DFT results

BiMnInO₆ [P3̄1c, no. 163] (at 600 K) was studied in r²SCAN+U, where its 50% thermal conductivity accumulation frequency at 100 nm grain size equals 73 cm^-1 and its 90% thermal conductivity accumulation frequency at 100 nm grain size equals 236 cm^-1.
Within r2SCAN, SrRhGa2 [R-3m] is found to have a cell volume per atom of 21.9 Å³/atom.
Within r²SCAN+rVV10, C₃H₂AgN₃O₂ [P2₁/c, no. 14] is found to have a shortest N–H distance of 1.02 angstrom, a shortest C–N distance of 1.16 angstrom, a shortest C–O distance of 1.25 angstrom, a shortest O–N distance of 1.29 angstrom and a shortest Ag–N distance of 2.30 angstrom.
Zr₆FeAu₂ [P6̄2m, no. 189] was studied in r2SCAN (remark: metallic, and in good metals electrons carry most of the heat), where its B/G equals 3.74, its speed of longitudinal sound waves equals 4.09 km/s, its shear sound velocity equals 1.82 km/s, its mean sound speed equals 2.05 km/s, its Debye temp. equals 224 K and its theoretical minimum κL equals 0.58 W/(m·K).
Within r2SCAN, the (01-11) surface of HfMnSb2 [P-3m1] (ending in half a plane of Mn over Sb) is found to have a local magnetic moment of the topmost Mn atoms of 3.66 μ_B.
Within r²SCAN+rVV10 with HSE06 band edges, orthorhombic MoO₃(100)/cubic HoN(100) (remark: 4f levels left out) is found to have a band offset VBM(MoO₃) − VBM(HoN) of -2.44 eV and a band offset CBM(MoO₃) − CBM(HoN) of -0.07 eV.
Within HSE06, a neutral vacancy on the chlorine sublattice (V_Cl) (site 1 of 2) in Na₃LuCl₆ [R3, no. 146] (30-atom cell, from the pure elements) (remark: doubtful: it includes the strain energy of another functional's geometry) is found to have a formation energy E_f of 4.67 eV.
Within r2SCAN, the (010) face of Ba₂RuF₈ [C2/m, no. 12] (top layer 2 F, then Ba₂RuF₄, from the bulk band edges) is found to have a surface IP of 5.98 eV.
A tungsten self-interstitial (Wᵢ) in scheelite SrWO₄ (in the growth that favours it most) was studied in r²SCAN with HSE06 band edges (remark: further charges may be stable), where its defect formation energy at the valence band maximum (q = +4) equals -7.16 eV, its defect formation energy at the valence band maximum (q = +3) equals -5.25 eV, its defect formation energy at the valence band maximum (q = +2) equals -2.79 eV and its defect formation energy at the valence band maximum (q = 0) equals 4.85 eV.
Within r²SCAN+rVV10, TeOF₂ [Pnna, no. 52] is found to have a fluorine electric field gradient (Vzz) of 11.5 ×10²¹ V/m² and a F-site field-gradient asymmetry parameter of 0.26.
Within r²SCAN with HSE06 band edges, Tb on Mg's site in beta-MgMoO4 [C2/m] (site 4i at 0.2 0 0.36) (remark: further charges may be stable) is found to have a number of unpaired electrons outside 4f shells in charge state +1 of 0.00 and a number of unpaired electrons outside 4f shells in charge state 0 of 1.
HfNb₂AlC₄ [Pmmm, no. 47] was studied in LDA, where its calculated bandgap equals 0.00 eV.
Within the Boltzmann equation for a metal (r²SCAN, scaled by Ziman's formula, with PBEsol's spin-orbit correction), Sc₃Pd₇Au₂ [Cmmm, no. 65] (spin-orbit: if heavy) is found to have a phonon-limited resistivity at 77 K from the Ziman formula (r2SCAN, including any spin-orbit correction) of 0.88 μΩ·cm.
YRu₂Ge₂B [P4/mmm, no. 123] was studied in r2SCAN, where its unscreened free-carrier plasma energy ħω_p equals 4.37 eV, its unscreened plasma energy (minimum over polarisation directions) equals 3.73 eV, its lowest plasmon energy ħω_pl equals 15.61 eV, its solar absorptivity of the opaque material equals 48 %, its daylight transmittance of a 10 nm film equals 38 % and its hyperbolic window width equals 0.00 eV.
Within HSE06+D3, YAg₂ [I4/mmm, no. 139] is found to have a cell volume per atom of 20.2 Å³/atom.
Within r²SCAN+rVV10, the cubic NiO(100)/tetragonal MgF₂(100) interface is found to have an ideal work of separation (W_sep) of 0.956 J m⁻², a shortest interatomic distance across the interface of 2.01 angstrom and an interface dipole potential of -0.00208 eV.